Compound; Space group; Theory; Cell volume [Å³]; Number of formula units Z
KCoPO4·H2O; Pc; r²SCAN+U; 220.6; 2